Computed values

orthorhombic Al5NiPt4 (Cmmm) by PBEsol+DMFT → electronic specific heat coefficient 8.80 mJ/(mol K²)
monoclinic NbHfS4 (C2/m) by PBEsol+DMFT → electronic specific heat coefficient 6.570 mJ/(mol K²)
WMoPt2 (I4/mmm) by PBEsol+DMFT → electronic specific heat coefficient 7.132 mJ/(mol K²)
tetragonal TiPS (P4/nmm) by PBEsol+DMFT → electronic specific heat coefficient 4.422 mJ/(mol K²)